formula; space group; case; method; computed band gap E_g [eV]
AuAlSe2; I-42d; fixed AgAlSe2 cell; HSE06; 1.1
Ca7Zn24SnO32; P1; ISPIN = 1; B3LYP; 1.7